| Compound | Space group | Functional | Result |
|---|---|---|---|
| orthorhombic radium niobium oxide (RaNb2O6) | Pbam, orthorhombic | r2SCAN | unit-cell volume 256.7 Å³; number of formula units Z 2 |
| LaSnGe | Cmcm | r2SCAN | unit cell volume 330.5 Å³; number of formula units Z 4 |
| tetragonal AcZn2PN4 | I-42m, tetragonal | PBEsol | unit cell volume 196.4 Å³; number of formula units Z 2; volume per atom 12.28 Å³ |
| trigonal Sn2SF2 | P-3m1, trigonal | r2SCAN | conventional cell volume 99.40 Å³; number of atoms in the cell 5 |
| orthorhombic iron nickel silicide (Fe3Ni3Si2) | Pmmm, orthorhombic | PBE | conventional cell volume (Z = 1) 89.25 Å³; volume per atom 11.16 Å³ |
| orthorhombic rhenium cobalt boride (ReCoB2) | Amm2, orthorhombic | MACE-MPA-0 (machine-learned potential) | unit cell volume (8 atoms) 72.31 Å³ |
| hexagonal intermetallic LaAu5 | P6/mmm, hexagonal | PET-OMat-S (machine-learned potential) | cell volume V 129.1 Å³; number of formula units Z 1 |
| Sc2CrMoN5 | P3m1 | r2SCAN | unit cell volume 727.2 Å³; number of formula units Z 8 |
| orthorhombic calcium copper gallium germanide (CaCu2GaGe) | Imm2, orthorhombic | r2SCAN | unit cell volume (Z = 2) 173.6 Å³ |
| orthorhombic Zn2TeO5 | Pna2_1, orthorhombic | r2SCAN | volume of the unit cell 354.6 Å³; number of atoms in the cell 32 |
| cubic lanthanum trialuminide (LaAl3) | Pm-3m, cubic | HSE06 | conventional cell volume 87.07 Å³; number of formula units Z 1 |
| Ca2Ni3PdP4 | P-4m2 | r2SCAN | unit-cell volume (10 atoms) 149.6 Å³ |
| wurtzite aluminum monophosphide | - | SevenNet-0 (machine-learned potential) | cell volume V 83.33 Å³; number of atoms in the cell 4 |
| orthorhombic BaNCOI | Pnma, orthorhombic | PBEsol | unit cell volume (Z = 4) 457.4 Å³ |
| HfSnO4 | Cmmm | PBEsol | volume of the unit cell (12 atoms) 147.7 Å³ |
| tetragonal silver copper tin sulfide (Ag2CuSnS4) | I-42m, tetragonal | PBEsol | unit cell volume (Z = 2) 343.5 Å³ |